DFT results

With r²SCAN+rVV10, we obtain for Cu2HfTe3 (space group C2/m) a net magnetic moment per formula unit of 0.00 μB.
Calculations on EuIrSn2 (space group Cmcm) with DFT-r2SCAN yield a total spin moment of 0.00 μB/formula unit.
Calculations on Sr6Sb3Cl (space group R-3c) with r²SCAN+rVV10 yield a total magnetic moment per formula unit of 0.00 μB.
With DFT-r2SCAN, we obtain for CsPtTl4 (space group Pmma) a magnetic moment per formula unit of 0.00 μB.
Calculations on UPb (space group P4/mmm) with optB88-vdW (remark: another spin order may be lower) yield a net moment of 3.09 μB per formula unit.
Calculations on Sn5Te4 (space group I4/m) with r²SCAN+rVV10 yield a net magnetic moment of 0.00 μB/formula unit.
Calculations on ZrCrNi4Te6 (space group Pm) with rev-vdW-DF2 (remark: another spin order may be lower) yield a net magnetic moment per formula unit of 0.90 μB.
With r²SCAN+rVV10, we obtain for Rb3Y3NpS8 (space group R-3m) a total magnetic moment of 0.00 μB/formula unit.
Calculations on Bi2O2Se (space group I4/mmm) with DFT-r2SCAN yield a magnetic moment per formula unit of 0.00 μB.
With DFT-r2SCAN, we obtain for half-Heusler ZrCoSb a total magnetic moment of 0.00 μB/formula unit.
Calculations on CoAg3Cu2 (space group C2/m) with DFT-HSE06 (remark: another spin order may be lower) yield a magnetic moment of 1.99 μB/formula unit.
Calculations on Ni3RuSb3 (space group Cmcm) with r²SCAN+rVV10 yield a total magnetic moment of 0.00 μB per formula unit.
With r²SCANh, we obtain for Be13C5N2 (space group C2) a total magnetic moment per formula unit of 0.00 μB.
Calculations on K2NaVBr6 (space group Fm-3m) with r²SCAN+U+rVV10 yield a magnetic moment per formula unit of 0.00 μB.
With DFT-PBE, we obtain for La3Mn2As2F7 (space group Imm2) a magnetic moment of 0.00 μB per formula unit.
With DFT (LDA), we obtain for TiPS3 (space group R-3) a net moment of 0.01 μB/formula unit.
Calculations on Nb3VPt4Si4 (space group Pm) with DFT-r2SCAN (remark: another spin order may be lower) yield a total magnetic moment per formula unit of 1.87 μB.
With HSEsol, we obtain for CuAl31Sn16Te16 (space group P2) a total spin moment per formula unit of 0.00 μB.
With DFT-PBEsol, we obtain for ZrCoGe2 (space group Pmc21) a magnetic moment per formula unit of 0.11 μB.
With DFT-PBE, we obtain for ErIrGe (space group Pnma) (remark: 4f moments left out) a net magnetic moment per formula unit of 0.00 μB.
Calculations on LuYPd2Bi2 (space group P-4m2) with r²SCAN+rVV10 yield a net moment per formula unit of 0.00 μB.
Calculations on Nd3GaO6 (space group Cmc21) with HSE06+D3 (remark: 4f moments left out) yield a net magnetic moment per formula unit of 0.00 μB.
Calculations on zinc-blende SnC with DFT-r2SCAN yield a magnetic moment of 0.00 μB/formula unit.
With r²SCAN+U, we obtain for NiV2O6 (space group C2/m) a net moment per formula unit of 0.00 μB.